With DFT-r2SCAN, we obtain for MgTiB4 (P6/mmm) an energy above hull (E$_{hull}$) of 24 meV per atom, an E$_{coh}$ per atom of 5.82 eV per atom, a density of states at the Fermi level of 0.13 per eV per atom, an unrenormalised electronic heat capacity coefficient of 1.86 mJ/(mol K²) and a calculated density of 3.52 g/cc.
Calculations on intermetallic Ti$_{4}$CuAg (P4/mmm, #123) with DFT-r2SCAN yield an energy above hull (E$_{hull}$) of 0.0 meV per atom, an E$_{coh}$ per atom of 4.33 eV per atom, a density of states at the Fermi level of 0.57 per eV per atom, an unrenormalised electronic heat capacity coefficient of 7.98 mJ/(mol K²) and a calculated density of 6.22 g/cc.
Calculations on intermetallic Ni$_{12}$InSn$_{3}$ (P4/mmm, #123) with DFT-r2SCAN yield an energy above hull (E$_{hull}$) of 23 meV per atom, an E$_{coh}$ per atom of 4.36 eV per atom, a density of states at the Fermi level of 0.63 per eV per atom, an unrenormalised electronic heat capacity coefficient of 23.5 mJ/(mol K²), a calculated density of 9.70 g/cc and a formation energy with SOC of -0.106 eV per atom.
Calculations on intermetallic La$_{3}$Pd$_{2}$Cu$_{9}$ (Immm, #71) with DFT-r2SCAN yield an energy above hull (E$_{hull}$) of 59 meV per atom, an E$_{coh}$ per atom of 4.19 eV per atom, a density of states at the Fermi level of 0.38 per eV per atom, an unrenormalised electronic heat capacity coefficient of 12.5 mJ/(mol K²) and a calculated density of 8.28 g/cc.
With DFT-r2SCAN, we obtain for intermetallic La$_{2}$NiIr$_{3}$Sn$_{4}$ (P-4m2, #115) an energy above hull (E$_{hull}$) of 29 meV per atom, an E$_{coh}$ per atom of 5.32 eV per atom, a density of states at the Fermi level of 0.59 per eV per atom, an unrenormalised electronic heat capacity coefficient of 13.9 mJ/(mol K²) and a calculated density of 10.57 g/cc.
With DFT-r2SCAN, we obtain for Ta4Nb2C3As3 (C2/c) an energy above hull (E$_{hull}$) of 16 meV per atom, an E$_{coh}$ per atom of 7.05 eV per atom, a density of states at the Fermi level of 0.30 per eV per atom, an unrenormalised electronic heat capacity coefficient of 8.4 mJ/(mol K²), a calculated density of 11.35 g/cc and a formation energy with SOC of -0.697 eV per atom.
With DFT-r2SCAN, we obtain for intermetallic ZrPtAu (Cmcm, #63) an energy above hull (E$_{hull}$) of 0.0 meV per atom, an E$_{coh}$ per atom of 5.91 eV per atom, a density of states at the Fermi level of 0.33 per eV per atom, an unrenormalised electronic heat capacity coefficient of 2.31 mJ/(mol K²), a calculated density of 14.82 g/cc and a formation energy with SOC of -0.970 eV per atom.
With DFT-r2SCAN, we obtain for Ca2Pd3Al (R-3m) an energy above hull (E$_{hull}$) of 0.0 meV per atom, an E$_{coh}$ per atom of 4.16 eV per atom, a density of states at the Fermi level of 0.41 per eV per atom, an unrenormalised electronic heat capacity coefficient of 5.82 mJ/(mol K²) and a calculated density of 6.26 g/cc.
With r2SCAN+rVV10, we obtain for silver antimonide (AgSb$_{3}$) (R-3m, #166) an energy above hull (E$_{hull}$) of 110 meV per atom, an E$_{coh}$ per atom of 2.78 eV per atom, a density of states at the Fermi level of 0.48 per eV per atom, an unrenormalised electronic heat capacity coefficient of 4.52 mJ/(mol K²), a calculated density of 7.59 g/cc and a formation energy with SOC of 0.110 eV per atom.
With DFT-r2SCAN, we obtain for intermetallic Nb$_{3}$WMo$_{6}$ (P2$_{1}$/m, #11) an energy above hull (E$_{hull}$) of 11 meV per atom, an E$_{coh}$ per atom of 6.20 eV per atom, a density of states at the Fermi level of 0.43 per eV per atom, an unrenormalised electronic heat capacity coefficient of 10.2 mJ/(mol K²), a calculated density of 10.59 g/cc and a formation energy with SOC of -0.098 eV per atom.
With r2SCAN+rVV10, we obtain for silver copper selenide (AgCu$_{2}$Se$_{2}$) (P-3m1, #164) an energy above hull (E$_{hull}$) of 102 meV per atom, an E$_{coh}$ per atom of 3.43 eV per atom, a density of states at the Fermi level of 0.49 per eV per atom, an unrenormalised electronic heat capacity coefficient of 5.80 mJ/(mol K²) and a calculated density of 6.68 g/cc.
Calculations on Au5InBi (P4/mmm) with DFT-r2SCAN yield an energy above hull (E$_{hull}$) of 70 meV per atom, an E$_{coh}$ per atom of 3.13 eV per atom, a density of states at the Fermi level of 0.33 per eV per atom, an unrenormalised electronic heat capacity coefficient of 5.46 mJ/(mol K²), a calculated density of 14.77 g/cc and a formation energy with SOC of 0.007 eV per atom.
With DFT-r2SCAN, we obtain for intermetallic Sc$_{4}$CuGaAl$_{2}$ (R-3m, #166) an energy above hull (E$_{hull}$) of 73 meV per atom, an E$_{coh}$ per atom of 4.20 eV per atom, a density of states at the Fermi level of 0.69 per eV per atom, an unrenormalised electronic heat capacity coefficient of 13.04 mJ/(mol K²) and a calculated density of 4.08 g/cc.
Calculations on scandium hafnium tin carbide (ScHfSnC) (P-6m2, #187) with DFT-r2SCAN yield an energy above hull (E$_{hull}$) of 54 meV per atom, an E$_{coh}$ per atom of 6.15 eV per atom, a density of states at the Fermi level of 0.29 per eV per atom, an unrenormalised electronic heat capacity coefficient of 2.76 mJ/(mol K²), a calculated density of 8.30 g/cc and a formation energy with SOC of -0.836 eV per atom.
With DFT-r2SCAN, we obtain for intermetallic RhIn$_{3}$ (Cmcm, #63) an energy above hull (E$_{hull}$) of 40 meV per atom, an E$_{coh}$ per atom of 3.51 eV per atom, a density of states at the Fermi level of 0.32 per eV per atom, an unrenormalised electronic heat capacity coefficient of 3.00 mJ/(mol K²) and a calculated density of 8.98 g/cc.
Calculations on Sr2Ni3AuSb4 (P-4m2) with DFT-r2SCAN yield an energy above hull (E$_{hull}$) of 72 meV per atom, an E$_{coh}$ per atom of 3.69 eV per atom, a density of states at the Fermi level of 0.44 per eV per atom, an unrenormalised electronic heat capacity coefficient of 10.3 mJ/(mol K²), a calculated density of 7.91 g/cc and a formation energy with SOC of -0.572 eV per atom.
Calculations on intermetallic Ca$_{2}$Pt$_{2}$Cu (C2/c, #15) with DFT-r2SCAN yield an energy above hull (E$_{hull}$) of 27 meV per atom, an E$_{coh}$ per atom of 4.69 eV per atom, a density of states at the Fermi level of 0.32 per eV per atom, an unrenormalised electronic heat capacity coefficient of 3.80 mJ/(mol K²), a calculated density of 8.71 g/cc and a formation energy with SOC of -0.770 eV per atom.
With DFT-r2SCAN, we obtain for thallium chromium uranium sulfide (Tl$_{2}$CrUS$_{4}$) (P2/m, #10) an energy above hull (E$_{hull}$) of 64 meV per atom, an E$_{coh}$ per atom of 4.19 eV per atom, a density of states at the Fermi level of 0.32 per eV per atom, an unrenormalised electronic heat capacity coefficient of 6.00 mJ/(mol K²), a calculated density of 7.09 g/cc and a formation energy with SOC of -1.041 eV per atom.
With r2SCAN+rVV10, we obtain for intermetallic Ca$_{3}$Ir (Cmcm, #63) an energy above hull (E$_{hull}$) of 19 meV per atom, an E$_{coh}$ per atom of 3.83 eV per atom, a density of states at the Fermi level of 0.55 per eV per atom, an unrenormalised electronic heat capacity coefficient of 5.20 mJ/(mol K²), a calculated density of 4.51 g/cc and a formation energy with SOC of -0.244 eV per atom.
Calculations on intermetallic Y$_{2}$RhPt$_{3}$Al$_{4}$ (P-4m2, #115) with DFT-r2SCAN yield an energy above hull (E$_{hull}$) of 33 meV per atom, an E$_{coh}$ per atom of 5.69 eV per atom, a density of states at the Fermi level of 0.64 per eV per atom, an unrenormalised electronic heat capacity coefficient of 15.1 mJ/(mol K²), a calculated density of 8.95 g/cc and a formation energy with SOC of -1.177 eV per atom.
Calculations on V3FePt6 (P21/m) with DFT-r2SCAN yield an energy above hull (E$_{hull}$) of 55 meV per atom, an E$_{coh}$ per atom of 5.81 eV per atom, a density of states at the Fermi level of 0.68 per eV per atom, an unrenormalised electronic heat capacity coefficient of 16.0 mJ/(mol K²), a calculated density of 15.9 g/cc and a formation energy with SOC of -0.522 eV per atom.
Calculations on intermetallic Ca$_{2}$ZnGa (P4/mmm, #123) with DFT-r2SCAN yield an energy above hull (E$_{hull}$) of 36 meV per atom, an E$_{coh}$ per atom of 2.49 eV per atom, a density of states at the Fermi level of 0.44 per eV per atom, an unrenormalised electronic heat capacity coefficient of 4.12 mJ/(mol K²) and a calculated density of 3.68 g/cc.
With DFT-r2SCAN, we obtain for lanthanum ruthenium carbide (LaRu$_{2}$C$_{2}$) (Fddd, #70) an energy above hull (E$_{hull}$) of 40 meV per atom, an E$_{coh}$ per atom of 6.55 eV per atom, a density of states at the Fermi level of 0.51 per eV per atom, an unrenormalised electronic heat capacity coefficient of 6.00 mJ/(mol K²) and a calculated density of 8.59 g/cc.
With DFT-r2SCAN, we obtain for intermetallic VAu$_{6}$Zn (P4/mmm, #123) an energy above hull (E$_{hull}$) of 75 meV per atom, an E$_{coh}$ per atom of 3.40 eV per atom, a density of states at the Fermi level of 0.35 per eV per atom, an unrenormalised electronic heat capacity coefficient of 6.64 mJ/(mol K²), a calculated density of 15.94 g/cc and a formation energy with SOC of -0.077 eV per atom.